First-principles data

* monoclinic BaVO2(AsO4) (P2_1/c): r²SCAN electron Frohlich coupling 13.9, mean longitudinal polar phonon 48 meV
* P63/mmc Zr3Al3C5(0001) on P4/mmm PdHg(110): r2SCAN+rVV10 work of separation 2.69 J/m², shortest distance across 2.56 Å, contact potential -1.34 eV
* cobalt triphosphide skutterudite: HSE06+SOC undoped Seebeck coefficient (300 K) 123 μV/K, undoped Seebeck coefficient (600 K) 64 μV/K, undoped Seebeck coefficient (900 K) 54 μV/K
* Cs2NpO2Cl4 (C2/m): r2SCAN+rVV10 electron density of states mass 9.4 m_e, effective density of conduction states at 300 K 7.3e+20 per cm³, distance to the next conduction band of its spin 0.01 eV, distance to the conduction bottom of the other spin 0.45 eV, hole density of states mass 26 m_e, effective density of valence states at 300 K 3.3e+21 per cm³
* rhombohedral Hf12AgC8S8 (R-3m): r²SCAN volume 16.4 Å³ per atom
* monoclinic La6ZnGa3 (P2_1/m): r²SCAN field gradient Vzz (Zn) 1.87 ×10²¹ V/m², field gradient's asymmetry (Zn) 0.91, quadrupole coupling size (Zn) 5.53 MHz, highest NQR line (Zn) 1.48 MHz
* orthorhombic Ti4InN (Cmcm): r²SCAN energy of formation -0.80 eV per atom
* orthorhombic La2Ru3 (Fdd2): r²SCAN interband ε2 (0.5 eV) 86, interband ε2 (0.75 eV) 46, interband ε2 (1 eV) 40, interband ε2 (1.25 eV) 38, interband ε2 (1.5 eV) 39, interband ε2 (2 eV) 30
* monoclinic SrReO4F (C2/m): HSE calculated band gap 5.39 eV
* rhombohedral RuCuBi2O6 (R3): GGA-PBEsol (remark: not the ground state) net moment 0.12 μB per atom
* tetragonal Ca2GeN2 (P4_2/mbc): r²SCAN energy of formation -0.97 eV per atom
* monoclinic Sr3PdGa3 (C2/m): r²SCAN states at the Fermi level 0.77 per eV per atom